r2SCAN+U predicts that triclinic V₅Sn₃Li₄O₁₆ (P1, No. 1) has an average volume of lithium atoms by Bader partitioning of 3.0 Å³, an average volume of tin atoms by Bader partitioning of 9.8 Å³, an average volume of vanadium atoms by Bader partitioning of 8.0 Å³ and an average volume of oxygen atoms by Bader partitioning of 13.8 Å³. r2SCAN+rVV10 gives monoclinic TaI₄ (C2/m, No. 12) an average volume of tantalum atoms by Bader partitioning of 15.2 Å³ and an average volume of iodine atoms by Bader partitioning of 41.4 Å³. r2SCAN+rVV10 gives HgGa4Sb4Se (R3m) an average volume of mercury atoms by Bader partitioning of 28.9 Å³, an average volume of gallium atoms by Bader partitioning of 20.2 Å³, an average volume of antimony atoms by Bader partitioning of 36.1 Å³ and an average volume of selenium atoms by Bader partitioning of 31.0 Å³. r2SCAN+rVV10 predicts that trigonal Cd₂HgCs₃Br₉ (P3̄m1, No. 164) has an average volume of cesium atoms by Bader partitioning of 39.2 Å³, an average volume of mercury atoms by Bader partitioning of 20.3 Å³, an average volume of cadmium atoms by Bader partitioning of 16.5 Å³ and an average volume of bromine atoms by Bader partitioning of 36.9 Å³. r²SCAN gives orthorhombic Ga₂Co₂Ba (Fddd, No. 70) an average volume of barium atoms by Bader partitioning of 26.0 Å³, an average volume of cobalt atoms by Bader partitioning of 17.1 Å³ and an average volume of gallium atoms by Bader partitioning of 20.2 Å³. r²SCAN predicts that rhombohedral Rh₃Ni₃Se₈ (R3̄m, No. 166) has an average volume of nickel atoms by Bader partitioning of 13.1 Å³, an average volume of rhodium atoms by Bader partitioning of 15.0 Å³ and an average volume of selenium atoms by Bader partitioning of 21.7 Å³. r²SCAN gives orthorhombic ZrScCuS₄ (Imma, No. 74) an average volume of copper atoms by Bader partitioning of 14.3 Å³, an average volume of scandium atoms by Bader partitioning of 10.0 Å³, an average volume of zirconium atoms by Bader partitioning of 12.4 Å³ and an average volume of sulfur atoms by Bader partitioning of 26.2 Å³.